First-principles data

Task: estimate the PBEsol+DMFT result for W₅Nb (space group P4/mmm, tetragonal).
Answer: electronic specific heat coefficient 6.030 mJ/(mol K²)

Task: estimate the DFT-r2SCAN result for Sr₄IrPd (space group C2/c, monoclinic).
Answer: E_above_hull 81 meV per atom, cohesion energy 3.35 eV atom⁻¹, D(E_F) 0.50 per eV per atom, unrenormalised electronic heat capacity coefficient 7.14 mJ/(mol K²), mass density 5.48 g/cm^3 and formation energy with SOC -0.265 eV atom⁻¹

Task: estimate the DFT-r2SCAN result for Ir2AuSn4 (space group R-3m).
Answer: E_above_hull 9 meV per atom, cohesion energy 4.63 eV atom⁻¹, D(E_F) 0.36 per eV per atom, unrenormalised electronic heat capacity coefficient 5.95 mJ/(mol K²), mass density 11.79 g/cm^3 and formation energy with SOC -0.236 eV atom⁻¹

Task: estimate the DFT-r2SCAN result for Cr2P3 (space group C2/m).
Answer: E_above_hull 115 meV per atom, cohesion energy 3.80 eV atom⁻¹, D(E_F) 0.18 per eV per atom, unrenormalised electronic heat capacity coefficient 2.10 mJ/(mol K²) and mass density 4.49 g/cm^3

Q: What does DFT-r2SCAN give for Sr2AgRuO6 (space group R3)?
A: The isochoric heat capacity C_V at T = 50 K is 52 J/(mol K), the isochoric heat capacity C_V at T = 100 K is 111 J/(mol K), the isochoric heat capacity C_V at T = 200 K is 179 J/(mol K), the isochoric heat capacity C_V at T = 298 K is 210 J/(mol K), the isochoric heat capacity C_V at T = 600 K is 238 J/(mol K) and the isochoric heat capacity C_V at T = 1000 K is 245 J/(mol K).

Task: estimate the DFT-r2SCAN result for WCr₈ (space group I4/mmm, tetragonal).
Answer: E_above_hull 74 meV per atom, cohesion energy 3.91 eV atom⁻¹, D(E_F) 0.15 per eV per atom, unrenormalised electronic heat capacity coefficient 3.24 mJ/(mol K²), mass density 8.39 g/cm^3 and formation energy with SOC 0.077 eV atom⁻¹

Q: What does DFT-r2SCAN give for YRhBN (space group P4/nmm)?
A: The E_above_hull is 0.0 meV per atom, the cohesion energy is 6.43 eV atom⁻¹, the D(E_F) is 0.27 per eV per atom, the unrenormalised electronic heat capacity coefficient is 2.52 mJ/(mol K²) and the mass density is 7.10 g/cm^3.

Task: estimate the PBEsol+DMFT result for Zr₂Cr₂CN₃ (space group Imm2, orthorhombic).
Answer: electronic specific heat coefficient 24.096 mJ/(mol K²)

Q: What does r2SCAN+U give for ZnMnO(PO₄) (space group C2/c, monoclinic)?
A: The isochoric heat capacity C_V at T = 50 K is 24.0 J/(mol K), the isochoric heat capacity C_V at T = 100 K is 60.0 J/(mol K), the isochoric heat capacity C_V at T = 200 K is 108.0 J/(mol K), the isochoric heat capacity C_V at T = 298 K is 137.6 J/(mol K), the isochoric heat capacity C_V at T = 600 K is 176.0 J/(mol K) and the isochoric heat capacity C_V at T = 1000 K is 190.4 J/(mol K).

Task: estimate the PBEsol+DMFT result for HfPd₂Si (space group P6₃/mmc, hexagonal).
Answer: electronic specific heat coefficient 6.400 mJ/(mol K²)

Q: What does PET-OMat, harmonic, at constant volume, on a structure that the potential relaxed and DFT didn't give for Mg₃NiSb (space group Pbam, orthorhombic)?
A: The harmonic vibrational heat capacity at T = 298 K using a machine-learning force field (MLFF) is 117.5 J/(mol K).

Task: estimate the DFT-r2SCAN result for Ta9NbO25 (space group I-4).
Answer: S_vib at 50 K 52 J/(mol K), S_vib at 100 K 182 J/(mol K), S_vib at 200 K 469 J/(mol K), S_vib at 298 K 707 J/(mol K), S_vib at 600 K 1222 J/(mol K) and S_vib at 1000 K 1645 J/(mol K)

Task: estimate the PBEsol+DMFT result for Ag₃CuBr₈ (space group R-3m, rhombohedral) (P = 2 GPa).
Answer: electronic specific heat coefficient 12.44 mJ/(mol K²)

Task: estimate the DFT-r2SCAN result for SrMgPt (space group P4/nmm, tetragonal).
Answer: E_above_hull 0.0 meV per atom, cohesion energy 3.86 eV atom⁻¹, D(E_F) 0.31 per eV per atom, unrenormalised electronic heat capacity coefficient 2.22 mJ/(mol K²), mass density 6.93 g/cm^3 and formation energy with SOC -0.764 eV atom⁻¹

Q: What does r2SCAN, harmonic give for CoMnN₂ (space group R3m, rhombohedral)?
A: The r2SCAN ratio of the top to the bottom of the first phonon gap (1 if gapless) is 1.14, the r2SCAN zero-point vibrational energy is 67.0 meV per atom and the harmonic vibrational entropy at 298 K from r2SCAN is 76.4 J/(mol K).

Task: estimate the DFT-r2SCAN result for TaRu3 (space group R-3m).
Answer: E_above_hull 67 meV per atom, cohesion energy 6.91 eV atom⁻¹, D(E_F) 1.09 per eV per atom, unrenormalised electronic heat capacity coefficient 10.24 mJ/(mol K²), mass density 13.85 g/cm^3 and formation energy with SOC -0.205 eV atom⁻¹

Task: estimate the r2SCAN, quasi-harmonic to first order, at constant pressure, with the electrons' part, if any result for YCo2Si2 (space group I4/mmm).
Answer: r2SCAN isobaric heat capacity at 300 K 111.0 J/(mol K)

Task: estimate the DFT-r2SCAN result for HfV4Mo (space group F-43m).
Answer: E_above_hull 60 meV per atom, cohesion energy 5.13 eV atom⁻¹, D(E_F) 1.67 per eV per atom, unrenormalised electronic heat capacity coefficient 23.64 mJ/(mol K²), mass density 8.79 g/cm^3 and formation energy with SOC -0.021 eV atom⁻¹

Q: What does r2SCAN+rVV10 give for Ba₃FeS₅ (space group Pnma, orthorhombic)?
A: The E_above_hull is 16 meV per atom, the cohesion energy is 4.81 eV atom⁻¹, the D(E_F) is 0.24 per eV per atom, the unrenormalised electronic heat capacity coefficient is 5.13 mJ/(mol K²) and the mass density is 4.34 g/cm^3.

Task: estimate the r2SCAN+rVV10, harmonic, at constant volume result for SnSbSe₃ (space group R3m, rhombohedral).
Answer: molar heat capacity at constant volume at 298 K (harmonic, r²SCAN) 121.5 J/(mol K)

Task: estimate the PBEsol+DMFT result for the Pt₈Ni (100) surface (space group I4/mmm, tetragonal) (4.1-Å-thick slab).
Answer: electronic specific heat coefficient 61.173 mJ/(mol K²)

Q: What does DFT-r2SCAN give for AuGa2 with Pd on 2 of 7 Au sites and Zn on 4 of 14 Ga sites?
A: The reaction volume change ΔV/V_0 (elements → compound) is 3.68 %, the enthalpy of formation from the elements is -0.279 eV/atom and the decomposition energy (compound minus competing phases) is 0.013 eV/atom.

Task: estimate the r2SCAN+rVV10 result for glassy In₀.₇₂Sn₀.₂₂Zn₀.₀₆O₁.₅₈ (remark: a learned potential made the glass).
Answer: lattice vibrational entropy at 300 K 2.65 k_B per atom and zero-point vibrational energy (ZPVE) 61.8 meV per atom

Task: estimate the r2SCAN+rVV10 result for Sr₂AgSb₂ (space group C2/m, monoclinic).
Answer: E_above_hull 87 meV per atom, cohesion energy 3.43 eV atom⁻¹, D(E_F) 0.04 per eV per atom, unrenormalised electronic heat capacity coefficient 0.50 mJ/(mol K²), mass density 5.63 g/cm^3 and formation energy with SOC -0.900 eV atom⁻¹